DFT results

We ran DSH on CH3N3O2Se (No. 2) (at a pressure of 8 GPa) and found that its calculated VBM–CBM gap is 6.5 eV.
We ran r2SCAN meta-GGA on Ti5Ru4Ga (No. 123) and found that its Vzz at the Ga nucleus is -1.60 ×10²¹ V/m², its gallium electric field gradient (EFG) asymmetry parameter is 0.00, its magnitude of the Ga quadrupole coupling constant is 6.63 MHz and its highest nuclear quadrupole resonance frequency of gallium is 3.31 MHz.
We ran TPSS on BAlN2 (No. 29) (biaxially strained by +1.5% in the (001) plane) and found that its average volume per atom is 8 A^3/atom.
When Al4As2S3 (No. 29) is calculated with r2SCAN+rVV10, the bulk modulus K is 47 GPa.
We ran r2SCAN+rVV10 on Tl3PaI2Cl6 (No. 12) and found that its calculated Eg^dir is 0.77 eV and its calculated Eg (with SOC) is 0.49 eV.
We ran r2SCAN meta-GGA on Sc3Ir2In3 (No. 189) and found that its average volume per atom is 20 A^3/atom.
We ran r2SCAN+rVV10 with HSE06 band edges on P replacing As in Sr3SnAs4 (No. 62) (4c position, (x, y, z) = (0.18, 0.25, 0.79), growth chemical potentials minimizing the defect's E_form) and found that its ΔEf(q = 0) with the Fermi energy at the VBM is 0.03 eV.
We ran r2SCAN meta-GGA on CsNbO3 (No. 14) (evaluated at temperature T = 600 K) and found that its median heat-carrier speed in the most thermally conductive direction is 1.2 km s⁻¹ and its median lifetime of phonons carrying heat along the best-conducting direction is 0.49 ps.
When Zr3RuGa3Ge2 (No. 189) is calculated with r2SCAN meta-GGA, the reflectance (λ = 450 nm) is 48 %, the reflectance (λ = 550 nm) is 48 %, the reflectance (λ = 633 nm) is 51 % and the reflectance (λ = 650 nm) is 53 %.
When Mg2Ir5InB2 (No. 127) is calculated with r2SCAN meta-GGA, the Ir 5d partial density of states at the Fermi level per eV per Ir atom is 0.29, the In 5s partial density of states at the Fermi level per eV per In atom is 0.014, the In 5p partial density of states at the Fermi level per eV per In atom is 0.20 and the B 2p partial density of states at the Fermi level per eV per B atom is 0.16.
We ran r2SCAN meta-GGA on Sr3YRhO6 (R-3c) and found that its mean on-site interatomic force constant (IFC) for Sr is 118 N/m, its mean on-site interatomic force constant (IFC) for Y is 287 N/m, its mean on-site interatomic force constant (IFC) for Rh is 488 N/m and its mean on-site interatomic force constant (IFC) for O is 155 N/m.
We ran r2SCAN meta-GGA on TiAl2 (No. 63) and found that its mass density is 3.531 g/cm3, its average nearest-neighbour interatomic distance is 2.732 Å, its cell length a is 3.950 Å, its length of lattice vector b is 12.86 Å, its unit-cell edge length c is 3.773 Å and its mean radius of the first coordination shell around the aluminum site is 2.817 Å. Experimentally, TiAl2 (I41/amd) has a density of 3.512 g/cm³ (X-ray density).